First-principles data

* HgHSF (space group P21/m): HSE06+D3 unit cell volume 150.6 Å³, number of atoms in the cell 8
* Pb₂ZrNbO₆ (space group No. 99): MACE-MPA-0 (machine-learned potential) volume of the conventional unit cell 148.6 Å³, number of formula units Z 1, volume per atom 14.86 Å³
* anti-CdI2-type dititanium oxide: r2SCAN+rVV10 unit-cell volume (Z = 1) 36.26 Å³, volume per atom 12.09 Å³
* InTiAs₂ (space group No. 156): PBE volume of the conventional unit cell (Z = 1) 108.7 Å³
* MoGe (space group No. 191): PET-OMat-S (machine-learned potential) cell volume V 109.9 Å³, number of atoms in the cell 6
* KTl₂Bi (space group No. 225): PBE volume of the unit cell 546.6 Å³, number of formula units Z 4
* Ga₃AsSb₂ (space group No. 22): r2SCAN cell volume (Z = 4) 526.5 Å³, volume per atom 21.94 Å³
* BaZrSiO₅ (space group No. 15): r2SCAN cell volume (Z = 4) 460.3 Å³, volume per atom 14.38 Å³
* BeAu₂I₄ (space group No. 88): r2SCAN+rVV10 cell volume 976.4 Å³, number of formula units Z 4, volume per atom 34.87 Å³
* CaAgAs (space group P-62m): PBE unit-cell volume 196.0 Å³, number of atoms in the cell 9, volume per atom 21.78 Å³
* ZrNiRuIn (space group No. 216): r2SCAN conventional cell volume 260.8 Å³, number of formula units Z 4
* CuZn₂AlTe₄ (space group No. 121): HSE06+D3 cell volume V (Z = 2) 430.6 Å³
* Li2YLuF8 (space group I-4): WC cell volume (24 atoms) 282.7 Å³
* orthorhombic dimolybdenum carbide: MACE-MPA-0 (machine-learned potential) unit cell volume 148.7 Å³, number of atoms in the cell 12, volume per atom 12.39 Å³
* Cu₃SbSe₄ (space group No. 121): r2SCAN+rVV10 unit cell volume 356.8 Å³, number of atoms in the cell 16
* NaBa₂O₆I (space group No. 225): PBEsol conventional cell volume (Z = 4) 573.1 Å³